{"formula": "Ag3Mg2USe6", "sg": "C2/m, monoclinic", "xc": "r2SCAN shifted to the HSE06 gap", "calculated absorption onset energy minus bandgap [eV]": 0.19, "photon energy at which the direct absorption coefficient reaches 10 μm⁻¹ [eV]": 1.78, "direct absorption coefficient at 589 nm [per μm]": 18, "ideal solar cell efficiency η (thickness L = 0.5 μm, direct absorption) [%]": 26.2}
{"formula": "OsBr3Cl", "sg": "Cc, monoclinic", "xc": "r2SCAN+rVV10 shifted to the HSE06 gap", "calculated absorption onset energy minus bandgap [eV]": 0.02, "photon energy at which the direct absorption coefficient reaches 10 μm⁻¹ [eV]": 1.10, "direct absorption coefficient at 589 nm [per μm]": 9.8, "ideal solar cell efficiency η (thickness L = 0.5 μm, direct absorption) [%]": 30.5}
{"formula": "LaAc2NpO8", "sg": "P2/m, monoclinic", "xc": "r2SCAN shifted to the HSE06 gap", "calculated absorption onset energy minus bandgap [eV]": 0.32, "photon energy at which the direct absorption coefficient reaches 10 μm⁻¹ [eV]": 3.00, "direct absorption coefficient at 589 nm [per μm]": 0.00, "ideal solar cell efficiency η (thickness L = 0.5 μm, direct absorption) [%]": 12.0}
{"formula": "Mn2TiV3(PO4)6", "sg": "P1, triclinic", "xc": "r2SCAN+U shifted to the HSE06 gap", "calculated absorption onset energy minus bandgap [eV]": 0.01, "photon energy at which the direct absorption coefficient reaches 10 μm⁻¹ [eV]": 3.41, "direct absorption coefficient at 589 nm [per μm]": 1.5, "ideal solar cell efficiency η (thickness L = 0.5 μm, direct absorption) [%]": 15.5}
{"formula": "Ca4Mn4O11", "sg": "P2_1, monoclinic", "xc": "r2SCAN+U shifted to the HSE06 gap", "calculated absorption onset energy minus bandgap [eV]": 0.11, "photon energy at which the direct absorption coefficient reaches 10 μm⁻¹ [eV]": 2.88, "direct absorption coefficient at 589 nm [per μm]": 0.00, "ideal solar cell efficiency η (thickness L = 0.5 μm, direct absorption) [%]": 10.8}
{"formula": "BaTi10O20", "sg": "P-1", "xc": "r2SCAN+U shifted to the HSE06 gap", "calculated absorption onset energy minus bandgap [eV]": 0.09, "photon energy at which the direct absorption coefficient reaches 10 μm⁻¹ [eV]": 1.50, "ideal solar cell efficiency η (thickness L = 0.5 μm, direct absorption) [%]": 29.0}
{"formula": "BaSrNI", "sg": "R-3m, rhombohedral", "xc": "r2SCAN+rVV10 shifted to the HSE06 gap", "calculated absorption onset energy minus bandgap [eV]": 0.19, "photon energy at which the direct absorption coefficient reaches 10 μm⁻¹ [eV]": 3.21, "direct absorption coefficient at 589 nm [per μm]": 0.00, "ideal solar cell efficiency η (thickness L = 0.5 μm, direct absorption) [%]": 11.1}
{"formula": "LiTlPb2Br6", "sg": "R3, rhombohedral", "xc": "r2SCAN shifted to the HSE06 gap+SOC", "calculated absorption onset energy minus bandgap [eV]": 0.04, "photon energy at which the direct absorption coefficient reaches 10 μm⁻¹ [eV]": 3.12, "direct absorption coefficient at 589 nm [per μm]": 0.00, "ideal solar cell efficiency η (thickness L = 0.5 μm, direct absorption) [%]": 11.1}
{"formula": "ZnRhF7", "sg": "Imma, orthorhombic", "xc": "r2SCAN shifted to the HSE06 gap", "calculated absorption onset energy minus bandgap [eV]": 0.11, "photon energy at which the direct absorption coefficient reaches 10 μm⁻¹ [eV]": 2.45, "direct absorption coefficient at 589 nm [per μm]": 0.00, "ideal solar cell efficiency η (thickness L = 0.5 μm, direct absorption) [%]": 16.4}
{"formula": "CH3NH3SnI3", "sg": "Pm", "xc": "r2SCAN+rVV10 shifted to the HSE06 gap", "calculated absorption onset energy minus bandgap [eV]": 0.07, "photon energy at which the direct absorption coefficient reaches 10 μm⁻¹ [eV]": 1.73, "direct absorption coefficient at 589 nm [per μm]": 23, "ideal solar cell efficiency η (thickness L = 0.5 μm, direct absorption) [%]": 24.2}
{"formula": "Ca3N2", "sg": "Pbcn, orthorhombic", "xc": "r2SCAN shifted to the HSE06 gap", "calculated absorption onset energy minus bandgap [eV]": 0.17, "photon energy at which the direct absorption coefficient reaches 10 μm⁻¹ [eV]": 3.49, "direct absorption coefficient at 589 nm [per μm]": 0.00, "ideal solar cell efficiency η (thickness L = 0.5 μm, direct absorption) [%]": 13.1}
{"formula": "NaFeO3", "sg": "R-3, rhombohedral", "xc": "r2SCAN+U shifted to the HSE06 gap", "calculated absorption onset energy minus bandgap [eV]": 0.16, "photon energy at which the direct absorption coefficient reaches 10 μm⁻¹ [eV]": 2.73, "direct absorption coefficient at 589 nm [per μm]": 0.00, "ideal solar cell efficiency η (thickness L = 0.5 μm, direct absorption) [%]": 7.7}